DFT results

Crystal & Space group & Functional & Calculated direct gap E$_{g}$^dir [eV] \\
\hline
Sr3PdIrO6 & C2/c & HSE06 & 1.58 \\